{"formula": "tetragonal Rh2Fe3", "sg": "P4/mmm", "xc": "PBEsol", "unit cell volume [Å³]": 126.9, "number of formula units Z": 2}
{"formula": "monoclinic ZrBaAsPO8", "sg": "Cm", "xc": "r2SCAN", "unit cell volume (Z = 2) [Å³]": 372.3}
{"formula": "YLuInSc3Pd6", "sg": "Imm2", "xc": "optPBE-vdW", "volume of the conventional unit cell [Å³]": 460.7, "number of formula units Z": 2}
{"formula": "tetragonal InHfSc2C", "sg": "P4/mmm", "xc": "PBEsol", "unit cell volume [Å³]": 90.01, "number of atoms in the cell": 5}
{"formula": "orthorhombic VHf3", "sg": "Cmcm", "xc": "r2SCAN", "unit-cell volume [Å³]": 320.4, "number of atoms in the cell": 16}
{"formula": "chalcopyrite CuGaSe2", "sg": "I-42d", "xc": "PET-MAD-S 1.6 (machine-learned potential)", "unit cell volume [Å³]": 350.1, "number of atoms in the cell": 16}
{"formula": "tetragonal WRbN2F", "sg": "P4/mmm", "xc": "r2SCAN", "cell volume [Å³]": 68.71, "number of formula units Z": 1}
{"formula": "Ca2AuGe2", "sg": "C2/m", "xc": "MACE-MPA-0 (machine-learned potential)", "cell volume V [Å³]": 463.9, "number of atoms in the cell": 20, "volume per atom [Å³]": 23.19}